compound	space group	theory	result
Pb2BiF7	Cm	r2SCAN	conventional cell volume 313.2 Å³; number of atoms in the cell 20
CaSeO4·2H2O	C2/c	r2SCAN+rVV10	conventional cell volume 513.6 Å³; number of formula units Z 4; volume per atom 10.70 Å³
NiPdCuSn	F-43m	MACE-MPA-0 (machine-learned potential)	conventional cell volume (16 atoms) 234.3 Å³
Ta2OsB2	P4/mnc	r2SCAN+rVV10	conventional cell volume 235.8 Å³; number of formula units Z 4; volume per atom 11.79 Å³
Co3PdSiGe	Pm	SevenNet-0 (machine-learned potential)	conventional cell volume 146.8 Å³; number of formula units Z 2
La2AsSb	P4/mmm	PET-OMat-S (machine-learned potential)	conventional cell volume 130.0 Å³; number of atoms in the cell 4
MgZn2Se3	I-4m2	r2SCAN+D3(BJ)	conventional cell volume (12 atoms) 281.9 Å³; volume per atom 23.49 Å³
Ir4P4TeS3	R3	r2SCAN	conventional cell volume (hexagonal axes) 580.5 Å³; number of formula units Z 3
double perovskite Cs2BiCuBr6	-	r2SCAN	conventional cell volume (Z = 4) 1350 Å³
BaZnSi	P6_3/mmc	r2SCAN	conventional cell volume 161.3 Å³; number of atoms in the cell 6
P2O5 (phosphorus(V) oxide)	C2/c	r2SCAN	conventional cell volume (Z = 4) 351.4 Å³; volume per atom 12.55 Å³
LaNpF6	Imm2	r2SCAN	conventional cell volume 433.3 Å³; number of atoms in the cell 32; volume per atom 13.54 Å³
Mg4IrCuIn2	P-6m2	HSE06	conventional cell volume (Z = 1) 155.8 Å³
Nb3Zn	Pm-3n	r2SCAN	conventional cell volume (8 atoms) 136.3 Å³
Cd3TiRh4	P4/mmm	AM05	conventional cell volume (8 atoms) 124.0 Å³
Bi2SSeTe	R3m	PBE+D3(BJ)	conventional cell volume (hexagonal axes, 15 atoms) 434.4 Å³
Ta2W2MoN5	P3m1	LDA	conventional cell volume 101.5 Å³; number of formula units Z 1
La3Ni2N3	I4/mmm	PBE	conventional cell volume 272.6 Å³; number of atoms in the cell 16
Ag3TlBi2O6	C2/m	PBEsol	conventional cell volume (Z = 2) 418.7 Å³
NiGa2Al6	P-62m	r2SCAN-L	conventional cell volume (9 atoms) 142.3 Å³; volume per atom 15.81 Å³
NaYTiNbO6	P21	r2SCAN+rVV10	conventional cell volume (20 atoms) 229.8 Å³; volume per atom 11.49 Å³
MgHgZn2Se4	P3m1	MACE-MPA-0+D3(BJ) (machine-learned potential)	conventional cell volume 201.9 Å³; number of atoms in the cell 8
CuS2 (copper disulphide)	Pnnm	AM05	conventional cell volume 95.06 Å³; number of atoms in the cell 6; volume per atom 15.84 Å³
Sc4PdHg	P4/mmm	PBEsol	conventional cell volume (Z = 1) 125.2 Å³; volume per atom 20.86 Å³